First-principles data

At the r2SCAN+rVV10 level, CrSBr (001) covered by Mo5Si3 (110) shows a shortest interatomic distance across the interface of 2.69 angstrom and an interface dipole potential of -0.93 eV.
At the r2SCAN level, Na3O(OH) [Ima2] shows an effective electron mass in the c direction of 0.43 m_0, an electron effective mass along b of 0.43 m_0 and a me*[100] of 0.45 m_0.
At the r2SCAN with spin–orbit coupling level, SrYAlSe4 [P21/m] shows a spin splitting of the valence band of 0.00 meV, a valence-band spin-splitting coefficient α of 0.00 eV Å, a spin splitting of the conduction band of 0.00 meV and a linear spin-splitting coefficient of the conduction band of 0.00 eV Å.
At the r2SCAN+rVV10 level, tin monoxide [P4/nmm] shows a depth of the monolayer conduction band minimum below the vacuum level of 2.44 eV, a monolayer thickness excluding van der Waals radii of 2.35 angstrom, a relaxation strain of the exfoliated layer of -1.1 %, an interlayer d-spacing of the bulk of 4.77 angstrom and a shortest distance between atoms in adjacent layers of 3.65 angstrom.